Computed values

crystal, symmetry, functional, result
C16H14N4O3S, "P-1, No. 2", r2SCAN+rVV10, average net Bader charge per C atom 0.19 e; average net Bader charge per H atom 0.11 e; average net Bader charge per O atom -0.73 e; average net Bader charge per N atom -0.62 e; average net Bader charge per S atom 0.12 e
C5H8CuO5, "P21/c, No. 14", r2SCAN+rVV10, elastic stiffness constant C44 30.2 GPa; elastic stiffness constant C55 11.3 GPa; elastic stiffness constant C66 7.4 GPa; elastic stiffness constant C15 2.2 GPa; elastic stiffness constant C25 -0.8 GPa; elastic stiffness constant C35 -9.5 GPa